DFT results

SrPdSn2 (space group R-3m) was studied in r2SCAN, where its energy above the ground-state hull equals 22 meV/atom, its atomisation energy per atom equals 3.80 eV per atom, its DOS at E_F equals 0.30 per eV per atom, its bare Sommerfeld coefficient equals 2.80 mJ/(mol K²), its density ρ equals 6.73 g/cm³ and its ΔE_f with SOC equals -0.691 eV per atom. Within r2SCAN, MgPd2Ga8 (space group C2/m) is found to have an energy above the ground-state hull of 122 meV/atom, an atomisation energy per atom of 3.14 eV per atom, a DOS at E_F of 0.33 per eV per atom, a bare Sommerfeld coefficient of 8.7 mJ/(mol K²) and a density ρ of 6.59 g/cm³. the Co-Ag compound CoAg (space group P3m1) (on the lattice of CoCu) was studied in PBEsol+DMFT, where its Sommerfeld coefficient equals 12.416 mJ/(mol K²). Within r2SCAN, Pd2SrGeP (space group I4mm) is found to have an energy above the ground-state hull of 15 meV/atom, an atomisation energy per atom of 4.28 eV per atom, a DOS at E_F of 0.40 per eV per atom, a bare Sommerfeld coefficient of 4.75 mJ/(mol K²) and a density ρ of 7.17 g/cm³. Within PBEsol+DMFT, the palladium nickel antimonide Pd3NiSb8 (space group R-3) is found to have a Sommerfeld coefficient of 9.43 mJ/(mol K²). RuCuAl2 (space group Cmme) was studied in r2SCAN, where its energy above the ground-state hull equals 54 meV/atom, its atomisation energy per atom equals 4.88 eV per atom, its DOS at E_F equals 0.50 per eV per atom, its bare Sommerfeld coefficient equals 4.72 mJ/(mol K²) and its density ρ equals 6.88 g/cm³. Within PBEsol+DMFT, the Co-Ag-Pd compound Co8AgPd (space group C2/m) is found to have a Sommerfeld coefficient of 200.0 mJ/(mol K²). Mg2SeTe (space group I-42d) was studied in PBEsol, where its lowest zone-centre optic mode frequency (negative when imaginary) equals 58.60 1/cm, its linear CTE α_avg (300 K) equals 3.660 10⁻⁶/K, its overall Grueneisen parameter (T = 300 K) equals 0.351, its heat capacity at constant pressure (300 K) equals 93.12 J/(mol K) and its third-law entropy at 298.15 K equals 144.80 J/(mol K). Within r2SCAN, the Ca-Zn compound CaZn11 (space group I4_1/amd) is found to have a vibrational entropy at 50 K of 48 J/(mol K), a vibrational entropy at 100 K of 160 J/(mol K), a vibrational entropy at 200 K of 331 J/(mol K), a vibrational entropy at 298 K of 444 J/(mol K), a vibrational entropy at 600 K of 648 J/(mol K) and a vibrational entropy at 1000 K of 800 J/(mol K). Within r2SCAN, the Ti-Cu-Ga compound Ti4Cu3Ga2 (space group C2/m) is found to have an energy above the ground-state hull of 49 meV/atom, an atomisation energy per atom of 4.30 eV per atom, a DOS at E_F of 0.42 per eV per atom, a bare Sommerfeld coefficient of 8.82 mJ/(mol K²) and a density ρ of 6.62 g/cm³. Within r2SCAN, the Rh-Cu compound RhCu2 (space group Cm) is found to have an energy above the ground-state hull of 46 meV/atom, an atomisation energy per atom of 4.36 eV per atom, a DOS at E_F of 0.53 per eV per atom, a bare Sommerfeld coefficient of 3.72 mJ/(mol K²) and a density ρ of 10.24 g/cm³. Within r2SCAN, RhPt3Ga (space group Cmcm) is found to have an energy above the ground-state hull of 57 meV/atom, an atomisation energy per atom of 5.39 eV per atom, a DOS at E_F of 0.80 per eV per atom, a bare Sommerfeld coefficient of 9.50 mJ/(mol K²), a density ρ of 17.1 g/cm³ and a ΔE_f with SOC of -0.311 eV per atom. the manganese iridium germanide MnIrGe2 (space group Pmmn) was studied in r2SCAN, where its energy above the ground-state hull equals 147 meV/atom, its atomisation energy per atom equals 4.70 eV per atom, its DOS at E_F equals 0.38 per eV per atom, its bare Sommerfeld coefficient equals 3.56 mJ/(mol K²), its density ρ equals 11.04 g/cm³ and its ΔE_f with SOC equals -0.157 eV per atom. Within r2SCAN+rVV10, harmonic, K4P2O6·4H2O (space group Cc) is found to have an ω_upper/ω_lower of the lowest phonon gap (r2SCAN, 1 if none) of 1.04, a r2SCAN-calculated energy of zero-point motion of 150.3 meV/atom and a r2SCAN vibrational entropy at 298 K of 434 J/(mol K). Within r2SCAN, the Zr-Nb-Co compound Zr2NbCo2 (space group Immm) is found to have an energy above the ground-state hull of 114 meV/atom, an atomisation energy per atom of 5.59 eV per atom, a DOS at E_F of 0.81 per eV per atom, a bare Sommerfeld coefficient of 9.50 mJ/(mol K²) and a density ρ of 7.75 g/cm³. Within r2SCAN, SrSn4P6O24 (space group R-3) is found to have a vibrational entropy at 50 K of 49 J/(mol K), a vibrational entropy at 100 K of 158 J/(mol K), a vibrational entropy at 200 K of 388 J/(mol K), a vibrational entropy at 298 K of 592 J/(mol K), a vibrational entropy at 600 K of 1054 J/(mol K) and a vibrational entropy at 1000 K of 1460 J/(mol K). Within r2SCAN, Ba3Si2N4 (space group Imma) is found to have an energy above the ground-state hull of 79 meV/atom, an atomisation energy per atom of 4.99 eV per atom, a DOS at E_F of 0.25 per eV per atom, a bare Sommerfeld coefficient of 5.31 mJ/(mol K²) and a density ρ of 4.99 g/cm³. Within r2SCAN, the La-Ag compound LaAg4 (space group I4/mmm) is found to have an energy above the ground-state hull of 48 meV/atom, an atomisation energy per atom of 3.27 eV per atom, a DOS at E_F of 0.40 per eV per atom, a bare Sommerfeld coefficient of 4.70 mJ/(mol K²) and a density ρ of 8.66 g/cm³. TiCoRhIr (space group Pmmm) was studied in r2SCAN, where its energy above the ground-state hull equals 48 meV/atom, its atomisation energy per atom equals 6.06 eV per atom, its DOS at E_F equals 0.65 per eV per atom, its bare Sommerfeld coefficient equals 6.16 mJ/(mol K²), its density ρ equals 12.41 g/cm³ and its ΔE_f with SOC equals -0.570 eV per atom. the Mg-Pt-Au-In compound MgPtAuIn (space group P4mm) was studied in r2SCAN, where its energy above the ground-state hull equals 91 meV/atom, its atomisation energy per atom equals 3.85 eV per atom, its DOS at E_F equals 0.28 per eV per atom, its bare Sommerfeld coefficient equals 2.60 mJ/(mol K²), its density ρ equals 12.52 g/cm³ and its ΔE_f with SOC equals -0.521 eV per atom. Within r2SCAN, W2Cu3Ga8 (space group I-43d) is found to have an energy above the ground-state hull of 0.0 meV/atom, an atomisation energy per atom of 3.99 eV per atom, a DOS at E_F of 0.23 per eV per atom, a bare Sommerfeld coefficient of 7.2 mJ/(mol K²), a density ρ of 8.76 g/cm³ and a ΔE_f with SOC of -0.106 eV per atom. ScCo2B6 (space group Immm) was studied in r2SCAN, where its energy above the ground-state hull equals 80 meV/atom, its atomisation energy per atom equals 6.04 eV per atom, its DOS at E_F equals 0.30 per eV per atom, its bare Sommerfeld coefficient equals 6.39 mJ/(mol K²) and its density ρ equals 5.04 g/cm³. Within r2SCAN, CuSn with zinc occupying 4 out of 10 tin sites (remark: it fails the test of stability) is found to have a volume change on formation from the elements of -1.48 %, a heat of formation of 0.0318 eV/atom and a formation energy relative to competing phases of 0.10 eV/atom. WVBC (space group Pmn2_1) (1 + 1 superlattice) was studied in PBEsol+DMFT, where its Sommerfeld coefficient equals 2.836 mJ/(mol K²). Within r2SCAN, the Ga-Sn compound GaSn2 (space group C2/m) is found to have an energy above the ground-state hull of 214 meV/atom, an atomisation energy per atom of 2.91 eV per atom, a DOS at E_F of 0.49 per eV per atom, a bare Sommerfeld coefficient of 3.45 mJ/(mol K²), a density ρ of 6.87 g/cm³ and a ΔE_f with SOC of 0.218 eV per atom. LiMoPO (space group Pmma) (+1.2% biaxial strain in the (100) plane) was studied in PBEsol+DMFT, where its Sommerfeld coefficient equals 11.832 mJ/(mol K²). CsAlF4·2H2O (space group C2/c) was studied in r2SCAN, where its vibrational entropy at 50 K equals 28 J/(mol K), its vibrational entropy at 100 K equals 72 J/(mol K), its vibrational entropy at 200 K equals 151 J/(mol K), its vibrational entropy at 298 K equals 216 J/(mol K), its vibrational entropy at 600 K equals 361 J/(mol K) and its vibrational entropy at 1000 K equals 487 J/(mol K). Cu2GeTe4 (space group I-42m) was studied in r2SCAN+rVV10, where its energy above the ground-state hull equals 51 meV/atom, its atomisation energy per atom equals 3.24 eV per atom, its DOS at E_F equals 0.56 per eV per atom, its bare Sommerfeld coefficient equals 9.31 mJ/(mol K²), its density ρ equals 6.17 g/cm³ and its ΔE_f with SOC equals -0.047 eV per atom. the Zr-Ni-Ag compound ZrNiAg2 (space group Cmcm) was studied in PET-MAD, harmonic, at constant volume, on a structure that the potential relaxed and DFT didn't, where its harmonic heat capacity at 298 K by a learned potential equals 96.0 J/(mol K). Within r2SCAN, harmonic, CsRbGa2TaO9As (space group P2_1) is found to have an ω_upper/ω_lower of the lowest phonon gap (r2SCAN, 1 if none) of 1.29, a r2SCAN-calculated energy of zero-point motion of 63.9 meV/atom and a r2SCAN vibrational entropy at 298 K of 376 J/(mol K). Within r2SCAN, harmonic, at constant volume, Ba5Sb2O2 (space group P4/mmm) is found to have a harmonic heat capacity at 298 K by r2SCAN of 216.0 J/(mol K). the copper manganese telluride Cu3Mn3Te8 (space group R-3m) was studied in r2SCAN, where its energy above the ground-state hull equals 35 meV/atom, its atomisation energy per atom equals 3.09 eV per atom, its DOS at E_F equals 0.57 per eV per atom, its bare Sommerfeld coefficient equals 18.9 mJ/(mol K²), its density ρ equals 6.47 g/cm³ and its ΔE_f with SOC equals -0.271 eV per atom.